First-principles data

| compound | symmetry | method | result |
|---|---|---|---|
| Sc$_{4}$AsS$_{3}$ | Cmmm, #65 | PET-OMAD-S (machine-learned potential) | volume of the conventional unit cell (16 atoms) 283.9 Å³ |
| HgZnS$_{2}$ | Pna2$_{1}$, #33 | DFT (PBEsol) | volume of the conventional unit cell 352.1 Å³; number of atoms in the cell 16 |
| ZrTiAs$_{2}$Se$_{2}$ | C2/c, #15 | DFT (r2SCAN) | volume of the conventional unit cell (24 atoms) 465.9 Å³ |
| Ba2EuNiTa2O9 | P-3m1 | r²SCAN+U | volume of the conventional unit cell (Z = 1) 199.5 Å³ |